| Crystal | System | Theory | Remark | Result |
|---|---|---|---|---|
| amorphous Al2SiO5 | Cu on Al's site, mean over sites | HSE | this method failed its lab check; a learned potential made the glass; HSE06 spreads holes too much in silica; only 3 of 6 sites gave a value | effective correlation energy U for charge state -1 2.69 eV |
| non-crystalline Al₂O₃ | Mo at the Al position (Mo_Al), mean over sites | HSE | this method failed its lab check; a learned potential made the glass | effective correlation energy U for charge state +2 1.42 eV; effective correlation energy U for charge state +1 0.93 eV; effective correlation energy U for charge state 0 1.68 eV |
| non-crystalline ZrO₂ | H at the O position (H_O), mean over sites | HSE | this method failed its lab check; a learned potential made the glass; only 3 of 6 sites gave a value | effective correlation energy U for charge state 0 -0.01 eV |
| non-crystalline InGaZnO₄ | interstitial Ni (Niᵢ), mean over sites | HSE | this method failed its lab check; a learned potential made the glass; only 3 of 6 sites gave a value | effective correlation energy U for charge state +1 0.62 eV |
| amorphous Si3N4 | F on N's site, mean over sites | HSE | this method failed its lab check in oxides; a learned potential made the glass; only 2 of 6 sites gave a value | effective correlation energy U for charge state +1 -1.86 eV |
| amorphous Y2O3 | electrons trapped by the film itself, mean over sites | HSE | this method failed its lab check; a learned potential made the glass | effective correlation energy U for charge state -1 0.16 eV |
| amorphous SiO2 | Rh on Si's site, mean over sites | HSE | this method failed its lab check; a learned potential made the glass; HSE06 spreads holes too much in silica | effective correlation energy U for charge state 0 2.08 eV; effective correlation energy U for charge state -1 2.36 eV |